Simulation summary

[r²SCAN+rVV10] C24H32CuN8O4S2 (P-1, no. 2): Nv at 300 K = 4.5e+20 cm^-3, VB1–VB2 splitting in the spin channel of the VBM = 0.02 eV, separation of the valence-band edges of the two spin channels = 0.04 eV
[r2SCAN] Ca2RhF8 (C2/m): Nv at 300 K = 1.3e+21 cm^-3, VB1–VB2 splitting in the spin channel of the VBM = 0.30 eV, separation of the valence-band edges of the two spin channels = 0.28 eV
[r2SCAN] PtCrGeO6 (P42nm, no. 102): Nv at 300 K = 8.6e+19 cm^-3, VB1–VB2 splitting in the spin channel of the VBM = 0.00 eV, separation of the valence-band edges of the two spin channels = 0.42 eV
[r²SCAN+rVV10] C10H10CuN2O6P2 (P-1, no. 2): Nv at 300 K = 4.3e+20 cm^-3, VB1–VB2 splitting in the spin channel of the VBM = 0.01 eV, separation of the valence-band edges of the two spin channels = 0.16 eV
[r²SCAN+U] Li2CdCoF6 (R3): Nv at 300 K = 3.7e+21 cm^-3, VB1–VB2 splitting in the spin channel of the VBM = 0.00 eV, separation of the valence-band edges of the two spin channels = 0.85 eV
[r²SCAN+U+rVV10] potassium sodium chromium bromide (K3Na3CrBr8) (C2/m, no. 12): Nv at 300 K = 2e+20 cm^-3, VB1–VB2 splitting in the spin channel of the VBM = 0.99 eV, separation of the valence-band edges of the two spin channels = 1.77 eV
[r2SCAN] Ba2EuSbO6 (Fm-3m, no. 225): Nv at 300 K = 1.6e+20 cm^-3, VB1–VB2 splitting in the spin channel of the VBM = 0.00 eV, separation of the valence-band edges of the two spin channels = 0.65 eV
[r2SCAN] Na3Cr2SbS6 (C2/m, no. 12): Nv at 300 K = 3.3e+19 cm^-3, VB1–VB2 splitting in the spin channel of the VBM = 1.47 eV, separation of the valence-band edges of the two spin channels = 0.58 eV
[r2SCAN] SrCuMgF6 (P-31c): Nv at 300 K = 1e+21 cm^-3, VB1–VB2 splitting in the spin channel of the VBM = 0.00 eV, separation of the valence-band edges of the two spin channels = 0.71 eV
[r²SCAN+rVV10] MnP2S6 (R3, no. 146): Nv at 300 K = 2.5e+20 cm^-3, VB1–VB2 splitting in the spin channel of the VBM = 0.16 eV, separation of the valence-band edges of the two spin channels = 0.02 eV
[r²SCAN+U] AgMn6(P3O10)(P2O7)2 (P21/m, no. 11): Nv at 300 K = 5.6e+19 cm^-3, VB1–VB2 splitting in the spin channel of the VBM = 0.11 eV, separation of the valence-band edges of the two spin channels = 0.14 eV
[r²SCAN+U] magnesium zinc manganese oxide (MgZnMn2O6) (R3, no. 146): Nv at 300 K = 5.5e+20 cm^-3, VB1–VB2 splitting in the spin channel of the VBM = 0.09 eV, separation of the valence-band edges of the two spin channels = 0.38 eV
[r²SCAN+U] Sr2Fe3Sb(PO4)6 (R3, no. 146): Nv at 300 K = 3.9e+20 cm^-3, VB1–VB2 splitting in the spin channel of the VBM = 0.03 eV, separation of the valence-band edges of the two spin channels = 0.18 eV
[r²SCAN+U] calcium vanadium oxide (Ca6VO8) (I4/mmm, no. 139): Nv at 300 K = 9.2e+19 cm^-3, VB1–VB2 splitting in the spin channel of the VBM = 1.77 eV, separation of the valence-band edges of the two spin channels = 1.77 eV
[r²SCAN+rVV10] sodium gadolinium indium bromide (NaGdIn2Br6) (C2, no. 5): Nv at 300 K = 2.3e+20 cm^-3, VB1–VB2 splitting in the spin channel of the VBM = 0.42 eV, separation of the valence-band edges of the two spin channels = 0.02 eV
[r²SCAN+U] ZnNiO(AsO4) (Pnma, no. 62): Nv at 300 K = 2.1e+19 cm^-3, VB1–VB2 splitting in the spin channel of the VBM = 0.15 eV, separation of the valence-band edges of the two spin channels = 0.24 eV